Simulation summary

1. Ca2BN2Cl (No. 62), p-type transport: HSE06 + SOC Seebeck coefficient at 600 K (doping 1e+18 per cm³) 782 μV/K, Seebeck coefficient at 600 K (doping 1e+19 per cm³) 584 μV/K, Seebeck coefficient at 600 K (doping 1e+20 per cm³) 386 μV/K, Seebeck coefficient at 600 K (doping 1e+21 per cm³) 190 μV/K
2. Si36.36N18.18O45.45 glass (at.%), C_i, mean over sites: HSE06 (remark: this method failed its lab check in oxides; a learned potential made the glass; HSE06 spreads holes too much in silica) effective correlation energy U (charge +1) -0.60 eV, effective correlation energy U (charge -1) 0.87 eV